Computed values

SnGeTe2 [R3m], N(Te) center, Wyckoff position 3a at (0, 0, 0.78), chemical potentials most favourable to the defect by r2SCAN+rVV10 with HSE06 band edges => E_f(q = 0, EF = E_VBM) 2.28 eV, E_f(q = -1, EF = E_VBM) 2.29 eV
BaSrCu2O4 [P4/mmm] by r2SCAN+U => closest Cu–O contact distance 1.98 angstrom, closest Sr–O contact distance 2.60 angstrom, closest Ba–O contact distance 2.76 angstrom